Simulation summary

At the r2SCAN+D4 level, monoclinic SrMgAg2AlIn (C2/m) shows a mean density of states in a window of roughly ±0.4 eV centred on E_F of 0.377 states/eV per atom and a formation energy referenced to the P-3m1 phases of SrMgAg2In2 and SrMgAg2Al2 of 0.142 meV per atom.
According to PET-OMat-S (machine-learned potential), SrRu2GeAs (I4mm) (+2% biaxial strain in the (001) plane) has a cell volume per atom of 20.2 Å3/atom.